Crystal; Space group; Case; Functional; Remark; Result
Ca2TiRuO6; P21/c; -; HSE06; -; calculated Eg^dir 1.37 eV
TiVSnC; P-3m1; -; r2SCAN; -; "minimum V–C interatomic distance 2.05 angstrom; minimum Ti–C interatomic distance 2.13 angstrom; minimum V–Sn interatomic distance 2.87 angstrom"
RaPr2PdO5; P4/mbm; -; r2SCAN; 4f levels left out; "E_hull 0.0 meV per atom; density ρ 8.20 g/cm³; heat of formation with spin-orbit effects included -2.788 eV/atom"
K2CuCdF6; P4/mmm; -; r2SCAN; -; "E_hull 38 meV per atom; cohesion energy 3.70 eV/atom; density ρ 4.11 g/cm³"
tetragonal thallium indium ditelluride; I4/mcm; -; r2SCAN+rVV10; -; E_form -0.5 eV/atom
Ac3Al2MoO9; P-3m1; -; r2SCAN+U shifted to the HSE06 gap; -; "threshold energy for direct absorption of 1 per micrometer 3.60 eV; calculated absorption onset energy minus bandgap 0.98 eV; threshold energy for direct absorption of 10 per micrometer 5.82 eV; α_direct at λ = 589 nm 0.00 per μm; ideal solar cell efficiency for a 0.5 μm thick absorber with direct absorption only 1.3 %"
Sn3O4; P42/mbc; O vacancy, site 8g at 0.33 0.83 0.25; r2SCAN with HSE06 band edges; further charges may be stable; "(−/2−) defect level above the top of the valence band 2.27 eV; (−/2−) defect level below the bottom of the conduction band 0.09 eV"
Ir7Ni2; P-31m; -; PBEsol; -; min. optical phonon freq. at Γ (imag. as negative) 86.19 cm⁻¹
TiFeNiSn; F-43m; -; r2SCAN; -; "number of 3d electrons per titanium atom in filled states 3.0; centroid of the occupied Ti 3d PDOS (EF = 0) -2.15 eV; number of 3d electrons per iron atom in filled states 7.0; centroid of the occupied Fe 3d PDOS (EF = 0) -2.01 eV; number of 3d electrons per nickel atom in filled states 8.9; centroid of the occupied Ni 3d PDOS (EF = 0) -2.32 eV"
Sc3Pd2Cu; P4/mmm; (110) surface, 6.9 Å film; r2SCAN; -; work function φ 3.6 eV
amorphous Si59Ba28Mg13 oxynitride with 43% N; -; -; r2SCAN+rVV10; a learned potential made the glass; "amorphous limit of thermal conductivity (Cahill–Pohl) at 300 K 0.92 W/m-K; high-T Cahill-Watson-Pohl minimum thermal conductivity 1.0 W/m-K; P-wave velocity VP 5.41 km/s; vT 2.88 km/s"
RbLiPtF6; P-31m; -; PBEsol; -; cell volume per atom 16 Å³ per atom
BaAgAu2Zn2; P-3m1; -; r2SCAN; -; "minimum Au–Zn interatomic distance 2.62 angstrom; minimum Ag–Zn interatomic distance 2.87 angstrom; minimum Ba–Au interatomic distance 3.45 angstrom"
Ga2Si2O7; Fd-3m; -; r2SCAN+rVV10; -; conduction-band effective mass 0.31 m₀
SrAuSi2; P21/m; -; r2SCAN; -; "average Bader charge of Sr 1.39 e; average Bader charge of Au -1.03 e; average Bader charge of Si -0.18 e"
Li4ScIn3Te8; C2/m; -; PBEsol; -; "G_Hill 15.96 GPa; aggregate Young's modulus Y (VRH) 42.44 GPa; maximum zone-centre phonon frequency ω_max of the modelled cell 279.1 cm⁻¹; ΔH_mix relative to LiScTe2 (Pnnm) and LiInTe2 (Pnnm) 8.147 meV per atom; polycrystalline Poisson's ratio ν (Hill average) 0.330; polycrystalline longitudinal elastic wave velocity vl 3.312 km/s"